First-principles data

We ran r2SCAN+D3(BJ) on V₂TiS₃Se₃ (P3m1) and found that its formation energy is -1.12 eV per atom.